{"formula": "AuBr₂S₂Se₄", "sg": "P-1, No. 2", "xc": "hybrid DFT (HSE06)", "sizes of the largest moments within atomic spheres (Au) [μB]": 0.33, "sizes of the largest moments within atomic spheres (Br) [μB]": 0.13}
{"formula": "rock-salt NdSb", "xc": "hybrid DFT (HSE06)", "undoped conductivity over relaxation time (300 K) [×10¹⁸ per Ω m s]": 110, "undoped conductivity over relaxation time (600 K) [×10¹⁸ per Ω m s]": 110, "undoped conductivity over relaxation time (900 K) [×10¹⁸ per Ω m s]": 110}
{"formula": "AuBiIn₂", "sg": "P-3m1, No. 164", "xc": "hybrid DFT (HSE06)", "bulk modulus in HSE06 [GPa]": 52, "shear modulus in HSE06 [GPa]": 12, "Young's modulus in HSE06 [GPa]": 33}
{"formula": "Mg₂Sb₂Sr", "sg": "P-3m1, No. 164", "case": "conduction-band electrons", "xc": "HSE06 + SOC", "Seebeck coefficient at 900 K (doping 1e+18 per cm³) [μV/K]": -646, "Seebeck coefficient at 900 K (doping 1e+19 per cm³) [μV/K]": -449, "Seebeck coefficient at 900 K (doping 1e+20 per cm³) [μV/K]": -255, "Seebeck coefficient at 900 K (doping 1e+21 per cm³) [μV/K]": -88}
{"formula": "BaSnTe2F", "sg": "P4/nmm", "xc": "r²SCAN+rVV10", "electrons per atom (filled shells, Ba 5p)": 6.0, "band centre from the Fermi level (filled shells, Ba 5p) [eV]": -12.36, "electrons per atom (filled shells, Sn 5s)": 1.7, "band centre from the Fermi level (filled shells, Sn 5s) [eV]": -6.72, "electrons per atom (filled shells, Sn 5p)": 2.0, "band centre from the Fermi level (filled shells, Sn 5p) [eV]": -3.83}
{"formula": "L21 AlCu₂Sc", "xc": "DFT (r2SCAN)", "width of the hyperbolic range of photon energy [eV]": 0.00, "chroma C*": 19, "lightness L*": 75.9, "redness a*": 5, "yellowness b*": 19, "least plasma energy over polarisations [eV]": 5.14}
{"formula": "In₀.₈₁₂₅Al₀.₁₈₇₅As₀.₄₃₇₅P₀.₅₆₂₅–InGaAs (In content 56.25%) heterointerface, (001) orientation, at the in-plane lattice constant of InP", "xc": "HSE06 + SOC", "electron barrier from the first layer into the second [eV]": -0.373, "hole barrier from the first layer into the second [eV]": -0.325, "theoretical first layer's gap [eV]": 1.300, "theoretical second layer's gap [eV]": 0.601}
{"formula": "MgMn₂O₈", "sg": "P-3m1, No. 164", "case": "two-dimensional (2D) nanosheet, 2-layer stack", "xc": "rVV10", "cleavage energy [J/m²]": 0.35}